Calculated properties

Crystal  Symmetry  Case  Functional  Charge-state transition level (1+/0) referenced to the VBM [eV]  Charge-state transition level (1+/0) under the CBM [eV]  Charge-state transition level (0/1-) referenced to the VBM [eV]  Charge-state transition level (0/1-) under the CBM [eV]  Charge-state transition level (1-/2-) referenced to the VBM [eV]  Charge-state transition level (1-/2-) under the CBM [eV]
ZrSi<sub>2</sub>O<sub>6</sub>  C2/c  interstitial oxygen (O<sub>i</sub>)  r2SCAN with HSE06 band edges  1.55  5.23  3.25  3.53  3.75  3.03